| Formula | Space group | System | Method | Remark | Result |
|---|---|---|---|---|---|
| Nb2SC MAX phase | P63/mmc | - | AM05 | - | near-Fermi-level density of states (DOS, window half-width ≈ 0.2 eV) 0.446 states/eV per atom |
| rubidium aluminate (RbAlO2) | Pbca, No. 61 | - | r²SCAN | - | magnetic moment per atom 0.0 μ_B/atom |
| Pt3V2S8 | Pbam | (110) surface, ending in Pt over S, S and V, from the bulk band edges | r²SCAN | - | valence band maximum below the vacuum level 5.5 eV |
| MoRhNi2 | P4/mmm, No. 123 | - | GGA-PBEsol | - | C12 211.7 GPa; C13 220.6 GPa; C33 331.8 GPa; C44 150.2 GPa; maximum site-projected spin moment 0.215 μ_B; Poisson's ratio from the Hill-averaged bulk and shear moduli 0.339 |
| Ge5TeSe4 | C2/m, No. 12 | at 3 GPa | r²SCAN | - | average volume per atom 22 Å^3/atom |
| Na2Mn2GeS6 | C2/m, No. 12 | - | r²SCAN | - | magnetic moment per atom 0.0 μ_B/atom |
| Y2PdGe3 | P6/mmm, No. 191 | - | r²SCAN | - | average volume per atom 21 Å^3/atom |
| La3TiAl2O9 | P-3m1, No. 164 | at 3 GPa | r²SCAN | - | magnetic moment per atom 0.1 μ_B/atom |
| (110)-oriented Cu2InAlTe4 surface | I-42m, No. 121 | terminated by a half-occupied layer of Te over 2 Cu and, on the other side, terminated by a half-occupied layer of Te over InAlTe2 | r2SCAN+rVV10 | - | averaged surface energy E_surf 0.71 J/m2; tensile surface stress averaged over both faces and all in-plane directions 0.7 N/m |
| K3SmHo2Te6 | C2/m, No. 12 | - | r2SCAN+rVV10 shifted to the HSE06 gap | - | RI (long-wavelength limit) 2.50; optical permittivity ε_opt 6.24; n(589 nm) 2.79; optical anisotropy Δn in the long-wavelength limit 0.176; Δn(589 nm) 0.316; direct optical absorption onset E_onset at 1 μm⁻¹ 2.86 eV |
| CdZn4O5 | I-4m2, No. 119 | Dy_Cd | HSE06 | 4f levels left out | (1+/0) donor level above the valence band 1.86 eV; (1+/0) donor level below the conduction band 0.02 eV |
| La2N2S | C2/c, No. 15 | - | derived from AMSET without the carriers' screening of phonons (r2SCAN's bands fitted to HSE06's, with spin-orbit coupling), and from the phonons' Boltzmann equation (r2SCAN+rVV10) | - | p-type zT_max at 600 K with κ_lat extrapolated from 300 K 0.287 |
| Sc3SnB | Pm-3m, No. 221 | - | r²SCAN | - | imaginary dielectric function ε2 (interband only) at 3 eV 15; imaginary dielectric function ε2 (interband only) at 5 eV 9.5 |
| CaRu2SiP | I4mm, No. 107 | - | r²SCAN | - | n(Ru 4d) per atom summed over filled states 7.6; occupied Ru 4d band center relative to the Fermi level -2.67 eV; n(Si 3p) per atom summed over filled states 2.8; occupied Si 3p band center relative to the Fermi level -3.69 eV; n(P 3p) per atom summed over filled states 3.6; occupied P 3p band center relative to the Fermi level -4.73 eV |
| La2AlGe | P21/m, No. 11 | - | r²SCAN | - | maximum ρλ over the transport axes 242 ×10⁻¹⁶ Ω m² |
| Au2AgSn4 | R-3m | (10-11) surface, 7.8 Å film | LDA | doubtful: it includes the strain energy of another functional's geometry | surface energy 0.7 J/m2 |
| Ba3Al5 | P63/mmc, No. 194 | - | r²SCAN | - | square root of the c-axis mean-square displacement (MSD) of Ba at 298 K 0.172 Å; square root of the mean-square displacement (MSD) of Ba along an axis normal to c at 298 K 0.118 Å; square root of the c-axis mean-square displacement (MSD) of Al at 298 K 0.122 Å; square root of the mean-square displacement (MSD) of Al along an axis normal to c at 298 K 0.120 Å |
| HfRuPdGa | I-4m2, No. 119 | - | r²SCAN | - | avg. Bader vol. (Hf) 12.4 Å³; avg. Bader vol. (Ru) 18.8 Å³; avg. Bader vol. (Pd) 17.7 Å³; avg. Bader vol. (Ga) 13.4 Å³ |
| RaLa2Cr2TiO9 | Cmmm, No. 65 | - | r2SCAN+U | - | formation energy relative to the convex hull 26 meV per atom; ρ 7.25 g/cc; formation energy per atom including spin-orbit coupling -3.204 eV per atom |
| Mg3InGa7 | Cmcm, No. 63 | - | r²SCAN | - | average QTAIM charge of Mg 1.50 e; average QTAIM charge of In -0.59 e; average QTAIM charge of Ga -0.56 e |
| Ti3PdIn2 | P4/mmm, No. 123 | - | r²SCAN | - | Néel temperature 319 K; mean-field transition temperature TMF 448 K; spin wave (SW) bandwidth WSW 426 meV |
| ZrSnCl6 | R-3, No. 148 | - | r2SCAN+rVV10 | - | formation energy -1.8 eV per atom |
| BaCaZnS3 | Cmcm, No. 63 | Cd_Zn, 1 in 6 | AM05 | doubtful: it includes the strain energy of another functional's geometry | ΔE_sub 0.4 eV |
| Mn3Ni2Pt3 | Immm | - | r²SCAN | - | shear modulus G 85.3 GPa; Young's modulus (Y) 222 GPa; Poisson's ratio 0.30; ρ 13.2 g/cc; bulk modulus 187 GPa; universal anisotropy index (5G_V/GR + KV/KR − 6) 0.63 |
| HfAgGa2 | P4/mmm, No. 123 | - | r²SCAN | - | real part of the dielectric function at 633 nm 3.3; dielectric loss factor ε″ at 633 nm wavelength 26 |
| Cd5TeS4 | I-4m2, No. 119 | - | r2SCAN+rVV10 | - | electric field gradient Vzz at Te 15.2 ×10²¹ V/m²; tellurium electric field gradient (EFG) asymmetry parameter 0.00 |
| MgZnHg2O4 | P-1 | - | AM05 | - | conduction-band effective mass 0.46 m₀ |
| hexagonal rubidium trifluorozincate | P63/mmc, No. 194 | - | r²SCAN | - | static dielectric constant ε0 7 |
| Rb4FeSbCl12 | P4/mmm, No. 123 | - | r2SCAN+U+rVV10 | - | formation energy -1.6 eV per atom |
| Hf2AuGa3 | Cm, No. 8 | - | r²SCAN | - | elastic constant C44 82.3 GPa; elastic constant C55 58.5 GPa; elastic constant C66 72.8 GPa; elastic constant C15 -6.3 GPa; elastic constant C25 7.9 GPa; elastic constant C35 -6.3 GPa |
| Ca5MgSe6 | C2/m, No. 12 | electrons | HSE06 + SOC | - | S (600 K, doping 1e+18 cm⁻³) -579 μV/K; S (600 K, doping 1e+19 cm⁻³) -382 μV/K; S (600 K, doping 1e+20 cm⁻³) -193 μV/K; S (600 K, doping 1e+21 cm⁻³) -53 μV/K |
| LaZnPO | P4/nmm | C on P's site | r2SCAN with HSE06 band edges | further charges may be stable | number of unpaired electrons in the 0 charge state 1; number of unpaired electrons in the -1 charge state 0.00 |